Computed values

Crystal  Space group  Method  Result
V₄GaSn  P4/mmm  r²SCAN  ħω_p (intraband, unscreened) 1.84 eV; lowest of the three principal unscreened plasma energies 0.77 eV; lowest plasmon excitation energy 18.57 eV; solar absorptivity of the opaque material 47 %; luminous transmittance of a 10 nm thick film 15 %; hyperbolic window width 0.00 eV
ordered Mg₀.₅Zn₀.₅Hf₂  P4/mmm  r²SCAN  ħω_p (intraband, unscreened) 3.49 eV; lowest of the three principal unscreened plasma energies 2.61 eV; lowest plasmon excitation energy 15.55 eV; −ε′/ε″ (633 nm) 0.07; solar absorptivity of the opaque material 44 %; luminous transmittance of a 10 nm thick film 22 %